First-principles data

| formula | space group | method | result |
|---|---|---|---|
| YMnAl | Imma, No. 74 | r²SCAN | real dielectric function ε1(633 nm) -3.9; imaginary permittivity ε″ at 633 nm 16 |
| Sc2OsRh | Fm-3m, No. 225 | r²SCAN | real dielectric function ε1(633 nm) -5.5; imaginary permittivity ε″ at 633 nm 11 |
| Y4RuRh | C2/c, No. 15 | r²SCAN | real dielectric function ε1(633 nm) 3.7; imaginary permittivity ε″ at 633 nm 17 |
| YPd4Si2 | P42/mnm, No. 136 | r²SCAN | real dielectric function ε1(633 nm) -7.9; imaginary permittivity ε″ at 633 nm 14 |
| PrNi4B | P6/mmm, No. 191 | r²SCAN | real dielectric function ε1(633 nm) -7.3; imaginary permittivity ε″ at 633 nm 26 |
| YCu2Al9 | I41/amd, No. 141 | r²SCAN | real dielectric function ε1(633 nm) -27; imaginary permittivity ε″ at 633 nm 29 |
| CaCoNi | Imma, No. 74 | r²SCAN | real dielectric function ε1(633 nm) -7.9; imaginary permittivity ε″ at 633 nm 20 |
| Pd3BiP | Imma | r²SCAN | real dielectric function ε1(633 nm) 2.1; imaginary permittivity ε″ at 633 nm 20 |
| La10Sn4O3 | I4/mmm, No. 139 | r²SCAN | imaginary permittivity ε″ at 633 nm 15 |
| La4NiIn12 | Im-3m, No. 229 | r²SCAN | real dielectric function ε1(633 nm) -14; imaginary permittivity ε″ at 633 nm 26 |
| Cu5Al | Amm2 | r²SCAN | real dielectric function ε1(633 nm) -16; imaginary permittivity ε″ at 633 nm 11 |
| SrScAg2 | P4/mmm, No. 123 | r²SCAN | real dielectric function ε1(633 nm) -0.94; imaginary permittivity ε″ at 633 nm 8.8 |
| Nb3SiN | Cmcm, No. 63 | r²SCAN | real dielectric function ε1(633 nm) 2.2; imaginary permittivity ε″ at 633 nm 24 |
| Sc6Cu5Ga | Cmmm, No. 65 | r²SCAN | real dielectric function ε1(633 nm) -0.76; imaginary permittivity ε″ at 633 nm 9.3 |
| SrCdBi2 | I4/mmm, No. 139 | r2SCAN+rVV10 | real dielectric function ε1(633 nm) 14; imaginary permittivity ε″ at 633 nm 12 |
| SrLaAu4 | Immm, No. 71 | r²SCAN | real dielectric function ε1(633 nm) -5.2; imaginary permittivity ε″ at 633 nm 11 |
| TaVMo14 | Cmmm, No. 65 | r²SCAN | real dielectric function ε1(633 nm) -0.71; imaginary permittivity ε″ at 633 nm 30 |
| Cu5Zn4 | I4/mmm, No. 139 | r²SCAN | real dielectric function ε1(633 nm) -14; imaginary permittivity ε″ at 633 nm 2.0 |
| Mg4RhPdGe2 | P-6m2 | r²SCAN | real dielectric function ε1(633 nm) -0.62; imaginary permittivity ε″ at 633 nm 20 |
| Ti3Nb | Pmmn | r²SCAN | real dielectric function ε1(633 nm) 0.72; imaginary permittivity ε″ at 633 nm 28 |
| Au4In3 | I4/mmm, No. 139 | r²SCAN | real dielectric function ε1(633 nm) -19; imaginary permittivity ε″ at 633 nm 22 |
| Fe3Ni | I4/mmm | r²SCAN | real dielectric function ε1(633 nm) -5.9; imaginary permittivity ε″ at 633 nm 20 |
| SrPt2AlSi | I-4m2, No. 119 | r²SCAN | real dielectric function ε1(633 nm) -15; imaginary permittivity ε″ at 633 nm 15 |
| BaCaAgZn | F-43m, No. 216 | r²SCAN | real dielectric function ε1(633 nm) -2.6; imaginary permittivity ε″ at 633 nm 8.0 |